DFT results

cubic Cs2FeCdC6N6 [Fm-3m, cubic], at 8 GPa by HSE06+BSE → first bright exciton energy EX 5.147 eV, refractive index n at 589 nm with electron-hole interaction 1.829